Calculated properties

crystal	symmetry	functional	result
Li3MgAl4	P-4m2	DFT (PBEsol)	volume of the unit cell 134.3 Å³; number of atoms in the cell 8; volume per atom 16.79 Å³
Hf$_{2}$Pt$_{2}$InSb	I$\bar{4}$2d	DFT (r2SCAN)	cell volume V 510.1 Å³; number of atoms in the cell 24